Calculated properties

r2SCAN gives the chromium ruthenium silicide CrRu3Si2 (P4/mmm) a unscreened plasma energy of free electrons of 4.20 eV, a least unscreened plasma energy over polarisations of 2.77 eV, a lowest plasmon of 21.05 eV, a sunlight absorbed by an opaque piece of 46 %, a daylight through a 10 nm film of 18 % and a width of hyperbolic range of 0.00 eV.

r2SCAN gives Nb2VIr intermetallic (Ama2) a unscreened plasma energy of free electrons of 3.94 eV, a least unscreened plasma energy over polarisations of 3.87 eV, a lowest plasmon of 10.59 eV, a plasmonic quality −ε1/ε2 at 633 nm of 0.11, a sunlight absorbed by an opaque piece of 34 % and a daylight through a 10 nm film of 11 %.

r2SCAN gives MgNbIr2 intermetallic (P4/mmm) a unscreened plasma energy of free electrons of 6.59 eV, a least unscreened plasma energy over polarisations of 6.09 eV, a lowest plasmon of 16.19 eV, a plasmonic quality −ε1/ε2 at 633 nm of 0.10, a sunlight absorbed by an opaque piece of 39 % and a daylight through a 10 nm film of 23 %.

r2SCAN gives VWCr2 intermetallic (Fm-3m) a unscreened plasma energy of free electrons of 5.82 eV, a lowest plasmon of 11.02 eV, a sunlight absorbed by an opaque piece of 41 %, a daylight through a 10 nm film of 11 % and a mean interband ε2 from 800 to 2500 nm of 22.

r2SCAN predicts that the barium calcium platinum silicide BaCaPtSi3 (Fmmm) has a unscreened plasma energy of free electrons of 2.94 eV, a least unscreened plasma energy over polarisations of 1.64 eV, a lowest plasmon of 12.51 eV, a sunlight absorbed by an opaque piece of 56 %, a daylight through a 10 nm film of 44 % and a width of hyperbolic range of 0.00 eV.

r2SCAN gives the lanthanum cobalt aluminum silicide LaCoAl4Si2 (P4/mmm) a unscreened plasma energy of free electrons of 3.38 eV, a least unscreened plasma energy over polarisations of 2.94 eV, a lowest plasmon of 15.58 eV, a sunlight absorbed by an opaque piece of 44 %, a daylight through a 10 nm film of 18 % and a width of hyperbolic range of 0.00 eV.

r2SCAN gives Ba2LaPd4Sn3 intermetallic (P-4m2) a unscreened plasma energy of free electrons of 2.87 eV, a least unscreened plasma energy over polarisations of 1.44 eV, a lowest plasmon of 11.60 eV, a plasmonic quality −ε1/ε2 at 633 nm of 0.09, a sunlight absorbed by an opaque piece of 47 % and a daylight through a 10 nm film of 39 %.

r2SCAN gives Y2Co2Al intermetallic (Immm) a unscreened plasma energy of free electrons of 3.44 eV, a least unscreened plasma energy over polarisations of 2.76 eV, a lowest plasmon of 13.96 eV, a plasmonic quality −ε1/ε2 at 633 nm of 0.08, a sunlight absorbed by an opaque piece of 44 % and a daylight through a 10 nm film of 26 %.

r2SCAN gives NbRuRhPd intermetallic (Pmmm) a unscreened plasma energy of free electrons of 5.49 eV, a least unscreened plasma energy over polarisations of 4.91 eV, a lowest plasmon of 9.52 eV, a plasmonic quality −ε1/ε2 at 633 nm of 0.05, a sunlight absorbed by an opaque piece of 34 % and a daylight through a 10 nm film of 8 %.

r2SCAN predicts that Er5Mg24 intermetallic (I-43m) has a unscreened plasma energy of free electrons of 2.86 eV, a lowest plasmon of 11.34 eV, a plasmonic quality −ε1/ε2 at 633 nm of 1.1, a sunlight absorbed by an opaque piece of 25 %, a daylight through a 10 nm film of 26 % and a mean interband ε2 from 800 to 2500 nm of 57.

r2SCAN gives La5AgSn2 intermetallic (I4/mmm) a unscreened plasma energy of free electrons of 3.27 eV, a least unscreened plasma energy over polarisations of 2.74 eV, a lowest plasmon of 10.94 eV, a plasmonic quality −ε1/ε2 at 633 nm of 0.33, a sunlight absorbed by an opaque piece of 38 % and a daylight through a 10 nm film of 28 %.

r²SCAN+rVV10 gives the silver palladium telluride Ag3Pd3Te8 (R-3m) a unscreened plasma energy of free electrons of 3.07 eV, a lowest plasmon of 15.70 eV, a plasmonic quality −ε1/ε2 at 633 nm of 0.21, a sunlight absorbed by an opaque piece of 42 %, a daylight through a 10 nm film of 34 % and a width of hyperbolic range of 0.00 eV.

r2SCAN predicts that Sr2Pt3ZnGa4 intermetallic (P-4m2) has a unscreened plasma energy of free electrons of 4.85 eV, a least unscreened plasma energy over polarisations of 3.43 eV, a lowest plasmon of 12.61 eV, a plasmonic quality −ε1/ε2 at 633 nm of 0.63, a sunlight absorbed by an opaque piece of 32 % and a daylight through a 10 nm film of 30 %.

r2SCAN gives Sc11Ag4Al9 (Cmmm) a unscreened plasma energy of free electrons of 2.49 eV, a least unscreened plasma energy over polarisations of 1.82 eV, a lowest plasmon of 13.68 eV, a plasmonic quality −ε1/ε2 at 633 nm of 0.05, a sunlight absorbed by an opaque piece of 42 % and a daylight through a 10 nm film of 20 %.

r2SCAN gives the lanthanum nickel rhodium silicide La3Ni2Rh2Si4 (Immm) a unscreened plasma energy of free electrons of 3.57 eV, a least unscreened plasma energy over polarisations of 2.39 eV, a lowest plasmon of 14.66 eV, a plasmonic quality −ε1/ε2 at 633 nm of 0.03, a sunlight absorbed by an opaque piece of 43 % and a daylight through a 10 nm film of 34 %.

r2SCAN predicts that the strontium zinc germanide SrZn2Ge2 (I4/mmm) has a unscreened plasma energy of free electrons of 3.68 eV, a least unscreened plasma energy over polarisations of 2.99 eV, a lowest plasmon of 13.90 eV, a sunlight absorbed by an opaque piece of 48 %, a daylight through a 10 nm film of 20 % and a width of hyperbolic range of 0.00 eV.

r2SCAN predicts that MgIn2 intermetallic (P2/m) has a unscreened plasma energy of free electrons of 8.45 eV, a least unscreened plasma energy over polarisations of 8.22 eV, a lowest plasmon of 11.35 eV, a plasmonic quality −ε1/ε2 at 633 nm of 2.2, a sunlight absorbed by an opaque piece of 12 % and a daylight through a 10 nm film of 14 %.

r2SCAN predicts that Sc4NiPd2 intermetallic (R-3m) has a unscreened plasma energy of free electrons of 3.61 eV, a least unscreened plasma energy over polarisations of 3.39 eV, a lowest plasmon of 11.54 eV, a plasmonic quality −ε1/ε2 at 633 nm of 0.37, a sunlight absorbed by an opaque piece of 44 % and a daylight through a 10 nm film of 46 %.

r2SCAN predicts that BaCuZn2 (R-3m) has a unscreened plasma energy of free electrons of 5.17 eV, a least unscreened plasma energy over polarisations of 2.99 eV, a lowest plasmon of 9.49 eV, a plasmonic quality −ε1/ε2 at 633 nm of 1.3, a sunlight absorbed by an opaque piece of 35 % and a daylight through a 10 nm film of 50 %.

r2SCAN gives BaSrBiO4 (I4mm) a unscreened plasma energy of free electrons of 2.86 eV, a least unscreened plasma energy over polarisations of 0.14 eV, a lowest plasmon of 1.66 eV, an interband onset of 2.74 eV, a width of clear window above plasmon of 1.08 eV and a sunlight absorbed by an opaque piece of 67 %.

r2SCAN predicts that Ag2ZnSn intermetallic (P4/mmm) has a unscreened plasma energy of free electrons of 8.32 eV, a least unscreened plasma energy over polarisations of 7.97 eV, a lowest plasmon of 11.36 eV, a plasmonic quality −ε1/ε2 at 633 nm of 1.4, a sunlight absorbed by an opaque piece of 17 % and a daylight through a 10 nm film of 19 %.

r2SCAN gives the dysprosium ruthenium silicide DyRuSi (Pnma) a unscreened plasma energy of free electrons of 2.90 eV, a least unscreened plasma energy over polarisations of 2.04 eV, a lowest plasmon of 17.54 eV, a sunlight absorbed by an opaque piece of 49 %, a daylight through a 10 nm film of 27 % and a width of hyperbolic range of 0.00 eV.

r2SCAN gives BaCa2Zn (I4/mmm) a unscreened plasma energy of free electrons of 2.36 eV, a lowest plasmon of 8.45 eV, a plasmonic quality −ε1/ε2 at 633 nm of 1.3, a sunlight absorbed by an opaque piece of 35 %, a daylight through a 10 nm film of 55 % and a width of hyperbolic range of 0.00 eV.

r2SCAN predicts that the magnesium titanium iridium boride Mg2TiIr5B2 (P4/mbm) has a unscreened plasma energy of free electrons of 3.85 eV, a least unscreened plasma energy over polarisations of 3.11 eV, a lowest plasmon of 17.70 eV, a sunlight absorbed by an opaque piece of 49 %, a daylight through a 10 nm film of 24 % and a width of hyperbolic range of 0.00 eV.